Calculated properties

Task: estimate the PBE result for trigonal AlBP2 (space group #156).
Answer: unit cell volume 64.50 Å³ and number of formula units Z 1

Task: estimate the MACE-MPA-0 (machine-learned potential) result for kutnahorite (CaMnC2O6).
Answer: unit cell volume (hexagonal axes) 353.1 Å³ and number of atoms in the cell 30